Calculated properties

## tetragonal PtRuZr2Sb2 [I-42d]
r2SCAN with spin–orbit coupling results
remark: The undoped crystal's own electrons and holes change the coefficient by 10 μV/K or more up to 10¹⁸ per cm³ at 900 K, and the second set's often at heavier doping and lower temperature too. Those values hang on the gap, and on giving electrons and holes the same relaxation time. HSE06 gives these bands a gap of 1.59 eV
undoped thermopower at 900 K with ∇T along a: 67 μV K⁻¹
intrinsic Seebeck coefficient along the c axis at 600 K: 388 μV K⁻¹
intrinsic Seebeck coefficient along the c axis at 900 K: 231 μV K⁻¹

## tetragonal InBaGeF [P4/nmm]
r2SCAN with spin–orbit coupling results
remark: The undoped crystal's own electrons and holes change the coefficient by 10 μV/K or more up to 10²⁰ per cm³ at 300 K, up to 10²¹ at 600 K and up to 10²¹ at 900 K, and the second set's often at heavier doping and lower temperature too. Those values, of which some even have their sign reversed, hang on the overlap, and on giving electrons and holes the same relaxation time. r2SCAN can close a real gap. HSE06 gives these bands no gap
undoped thermopower at 600 K with ∇T along a: 7 μV K⁻¹
undoped thermopower at 900 K with ∇T along a: 14 μV K⁻¹

## orthorhombic Cd2HgO3 [Imm2]
r2SCAN with spin–orbit coupling results
remark: The undoped crystal's own electrons and holes change the coefficient by 10 μV/K or more up to 10²⁰ per cm³ at 300 K, up to 10²⁰ at 600 K and up to 10²¹ at 900 K, and the second set's often at heavier doping and lower temperature too. Those values, of which some even have their sign reversed, hang on the gap, and on giving electrons and holes the same relaxation time. r2SCAN usually makes a gap too narrow. HSE06 gives these bands a gap of 0.29 eV
intrinsic S at 300 K: -92 μV K⁻¹
intrinsic S at 600 K: -64 μV K⁻¹
intrinsic S at 900 K: -53 μV K⁻¹

## tetragonal Pd4TiZr2Sb4 [I-42m]
HSE06 with spin–orbit coupling results
undoped thermopower at 600 K with ∇T along a: 212 μV K⁻¹
undoped thermopower at 900 K with ∇T along a: 100 μV K⁻¹
intrinsic Seebeck coefficient along the c axis at 600 K: -711 μV K⁻¹
intrinsic Seebeck coefficient along the c axis at 900 K: -383 μV K⁻¹

## PtS2 [R-3m]
r2SCAN with spin–orbit coupling results
remark: The undoped crystal's own electrons and holes change the coefficient by 10 μV/K or more up to 10¹⁸ per cm³ at 900 K, and the second set's often at heavier doping and lower temperature too. Those values hang on the gap, and on giving electrons and holes the same relaxation time. r2SCAN usually makes a gap too narrow. HSE06 gives these bands a gap of 2.11 eV
intrinsic S at 900 K: -475 μV K⁻¹

## orthorhombic Ga5Ca3 [Cmcm]
r2SCAN with spin–orbit coupling results
remark: The undoped crystal's own electrons and holes change the coefficient by 10 μV/K or more up to 10²¹ per cm³ at 300 K, up to 10²¹ at 600 K and up to 10²¹ at 900 K, and the second set's often at heavier doping and lower temperature too. Those values hang on the overlap, and on giving electrons and holes the same relaxation time. r2SCAN can close a real gap. HSE06 gives these bands no gap
undoped thermopower at 300 K with ∇T along a: 2 μV K⁻¹
undoped thermopower at 600 K with ∇T along a: 7 μV K⁻¹
undoped thermopower at 900 K with ∇T along a: 14 μV K⁻¹
undoped b-axis Seebeck coefficient at 600 K: 7 μV K⁻¹
undoped b-axis Seebeck coefficient at 900 K: 12 μV K⁻¹

## sulvanite-type TaCu3Se4
r2SCAN with spin–orbit coupling results
intrinsic S at 900 K: 128 μV K⁻¹

## orthorhombic CuLaBaTe2Se [Cmcm]
HSE06 with spin–orbit coupling results
undoped thermopower at 600 K with ∇T along a: -255 μV K⁻¹
undoped thermopower at 900 K with ∇T along a: -201 μV K⁻¹
undoped b-axis Seebeck coefficient at 900 K: -49 μV K⁻¹
intrinsic Seebeck coefficient along the c axis at 600 K: -384 μV K⁻¹
intrinsic Seebeck coefficient along the c axis at 900 K: -314 μV K⁻¹

## La3WN5 [I4/mcm]
r2SCAN with spin–orbit coupling results
remark: The undoped crystal's own electrons and holes change the coefficient by 10 μV/K or more up to 10¹⁸ per cm³ at 900 K, and the second set's often at heavier doping and lower temperature too. Those values hang on the gap, and on giving electrons and holes the same relaxation time. r2SCAN usually makes a gap too narrow. HSE06 gives these bands a gap of 1.57 eV
undoped thermopower at 600 K with ∇T along a: 366 μV K⁻¹
undoped thermopower at 900 K with ∇T along a: 299 μV K⁻¹
intrinsic Seebeck coefficient along the c axis at 600 K: -638 μV K⁻¹
intrinsic Seebeck coefficient along the c axis at 900 K: -410 μV K⁻¹

## orthorhombic CuLaCaSe2S [Cmcm]
HSE06 with spin–orbit coupling results
intrinsic S at 900 K: -480 μV K⁻¹

## NaCl-type NdSb
r2SCAN with spin–orbit coupling results
remark: The undoped crystal's own electrons and holes change the coefficient by 10 μV/K or more up to 10²¹ per cm³ at 300 K, up to 10²¹ at 600 K and up to 10²¹ at 900 K, and the second set's often at heavier doping and lower temperature too. Those values, of which some even have their sign reversed, hang on the overlap, and on giving electrons and holes the same relaxation time. r2SCAN can close a real gap. In the DFT code and without spin-orbit coupling, HSE06 gives these bands no gap
intrinsic S at 300 K: -8 μV K⁻¹
intrinsic S at 600 K: -15 μV K⁻¹
intrinsic S at 900 K: -20 μV K⁻¹

## hexagonal Ti2CS [P6_3/mmc]
r2SCAN with spin–orbit coupling results
remark: The undoped crystal's own electrons and holes change the coefficient by 10 μV/K or more up to 10²¹ per cm³ at 300 K, up to 10²¹ at 600 K and up to 10²¹ at 900 K, and the second set's often at heavier doping and lower temperature too. Those values, of which some even have their sign reversed, hang on the overlap, and on giving electrons and holes the same relaxation time. r2SCAN can close a real gap
undoped thermopower at 600 K with ∇T along a: -24 μV K⁻¹
undoped thermopower at 900 K with ∇T along a: -21 μV K⁻¹
intrinsic Seebeck coefficient along the c axis at 300 K: -29 μV K⁻¹
intrinsic Seebeck coefficient along the c axis at 600 K: -42 μV K⁻¹
intrinsic Seebeck coefficient along the c axis at 900 K: -49 μV K⁻¹

## monoclinic ScCuTe2 [C2/m]
r2SCAN with spin–orbit coupling results
remark: The undoped crystal's own electrons and holes change the coefficient by 10 μV/K or more up to 10¹⁸ per cm³ at 300 K, up to 10¹⁹ at 600 K and up to 10²⁰ at 900 K, and the second set's often at heavier doping and lower temperature too. Those values hang on the gap, and on giving electrons and holes the same relaxation time. r2SCAN usually makes a gap too narrow. HSE06 gives these bands a gap of 0.48 eV
S (undoped, third-best conducting axis, 300 K): 65 μV K⁻¹
S (undoped, third-best conducting axis, 600 K): 50 μV K⁻¹
S (undoped, third-best conducting axis, 900 K): 159 μV K⁻¹

## PbTiO4 [I41md]
r2SCAN with spin–orbit coupling results
undoped thermopower at 900 K with ∇T along a: -395 μV K⁻¹
intrinsic Seebeck coefficient along the c axis at 900 K: -819 μV K⁻¹

## hexagonal SnZnY [P6_3/mmc]
HSE06 with spin–orbit coupling results
intrinsic S at 300 K: -12 μV K⁻¹
intrinsic S at 600 K: -20 μV K⁻¹
intrinsic S at 900 K: -26 μV K⁻¹

## trigonal ordered MoSe1.5S0.5 [P3m1]
r2SCAN with spin–orbit coupling results
remark: The undoped crystal's own electrons and holes change the coefficient by 10 μV/K or more up to 10¹⁹ per cm³ at 900 K, and the second set's often at heavier doping and lower temperature too. Those values hang on the gap, and on giving electrons and holes the same relaxation time. r2SCAN usually makes a gap too narrow. HSE06 gives these bands a gap of 1.19 eV
undoped thermopower at 600 K with ∇T along a: -172 μV K⁻¹
undoped thermopower at 900 K with ∇T along a: -82 μV K⁻¹
intrinsic Seebeck coefficient along the c axis at 900 K: -252 μV K⁻¹

## Sb3AsS6 [Pmc21]
r2SCAN with spin–orbit coupling results
remark: The undoped crystal's own electrons and holes change the coefficient by 10 μV/K or more up to 10¹⁸ per cm³ at 900 K, and the second set's often at heavier doping and lower temperature too. Those values hang on the gap, and on giving electrons and holes the same relaxation time. r2SCAN usually makes a gap too narrow. HSE06 gives these bands a gap of 1.42 eV
undoped thermopower at 600 K with ∇T along a: -630 μV K⁻¹
undoped thermopower at 900 K with ∇T along a: -431 μV K⁻¹
undoped b-axis Seebeck coefficient at 600 K: -342 μV K⁻¹
undoped b-axis Seebeck coefficient at 900 K: -186 μV K⁻¹
intrinsic Seebeck coefficient along the c axis at 900 K: -144 μV K⁻¹

## monoclinic PdNi3TiZrHfAs4 [Pm]
r2SCAN with spin–orbit coupling results
remark: The undoped crystal's own electrons and holes change the coefficient by 10 μV/K or more up to 10²⁰ per cm³ at 300 K, up to 10²¹ at 600 K and up to 10²¹ at 900 K, and the second set's often at heavier doping and lower temperature too. Those values, of which some even have their sign reversed, hang on the overlap, and on giving electrons and holes the same relaxation time. r2SCAN can close a real gap. HSE06 gives these bands no gap
intrinsic thermopower along the most conductive direction at 300 K: 10 μV K⁻¹
intrinsic thermopower along the most conductive direction at 600 K: 30 μV K⁻¹
intrinsic thermopower along the most conductive direction at 900 K: 34 μV K⁻¹
thermoelectric power of the undoped crystal along its second-best conducting axis at 300 K: -36 μV K⁻¹
thermoelectric power of the undoped crystal along its second-best conducting axis at 600 K: -65 μV K⁻¹
thermoelectric power of the undoped crystal along its second-best conducting axis at 900 K: -61 μV K⁻¹

## rhombohedral ordered Sn0.8Ge0.2Te0.8Se0.2 [R3m]
r2SCAN with spin–orbit coupling results
remark: The undoped crystal's own electrons and holes change the coefficient by 10 μV/K or more up to 10¹⁸ per cm³ at 300 K, up to 10¹⁹ at 600 K and up to 10²⁰ at 900 K, and the second set's often at heavier doping and lower temperature too. Those values, of which some even have their sign reversed, hang on the gap, and on giving electrons and holes the same relaxation time. r2SCAN usually makes a gap too narrow. HSE06 gives these bands a gap of 0.17 eV
undoped thermopower at 300 K with ∇T along a: 56 μV K⁻¹

## monoclinic MgSb4Se7 [C2/m]
r2SCAN with spin–orbit coupling results
remark: The undoped crystal's own electrons and holes change the coefficient by 10 μV/K or more up to 10¹⁸ per cm³ at 600 K and up to 10¹⁹ at 900 K, and the second set's often at heavier doping and lower temperature too. Those values, of which some even have their sign reversed, hang on the gap, and on giving electrons and holes the same relaxation time. r2SCAN usually makes a gap too narrow. HSE06 gives these bands a gap of 0.57 eV
intrinsic S at 300 K: -302 μV K⁻¹
intrinsic S at 600 K: -187 μV K⁻¹
intrinsic S at 900 K: -137 μV K⁻¹

## CaAl2Si2-type Mg2BaAs2
HSE06 with spin–orbit coupling results
intrinsic S at 900 K: -270 μV K⁻¹

## orthorhombic TiSe5 [Cmcm]
r2SCAN with spin–orbit coupling results
remark: The undoped crystal's own electrons and holes change the coefficient by 10 μV/K or more up to 10¹⁹ per cm³ at 300 K, up to 10¹⁹ at 600 K and up to 10²⁰ at 900 K, and the second set's often at heavier doping and lower temperature too. Those values, of which some even have their sign reversed, hang on the gap, and on giving electrons and holes the same relaxation time. r2SCAN usually makes a gap too narrow
intrinsic Seebeck coefficient along the c axis at 300 K: 134 μV K⁻¹
intrinsic Seebeck coefficient along the c axis at 600 K: 77 μV K⁻¹
intrinsic Seebeck coefficient along the c axis at 900 K: 42 μV K⁻¹

## triclinic As2Te2S [P-1]
r2SCAN with spin–orbit coupling results
remark: The undoped crystal's own electrons and holes change the coefficient by 10 μV/K or more up to 10¹⁹ per cm³ at 600 K and up to 10²⁰ at 900 K, and the second set's often at heavier doping and lower temperature too. Those values, of which some even have their sign reversed, hang on the gap, and on giving electrons and holes the same relaxation time. r2SCAN usually makes a gap too narrow. HSE06 gives these bands a gap of 0.74 eV
intrinsic thermopower along the most conductive direction at 300 K: -617 μV K⁻¹
intrinsic thermopower along the most conductive direction at 600 K: -379 μV K⁻¹
intrinsic thermopower along the most conductive direction at 900 K: -300 μV K⁻¹
thermoelectric power of the undoped crystal along its second-best conducting axis at 300 K: 222 μV K⁻¹
thermoelectric power of the undoped crystal along its second-best conducting axis at 600 K: 152 μV K⁻¹
thermoelectric power of the undoped crystal along its second-best conducting axis at 900 K: 119 μV K⁻¹

## rhombohedral DyTlSe2 [R-3m]
HSE results
intrinsic S at 900 K: 364 μV K⁻¹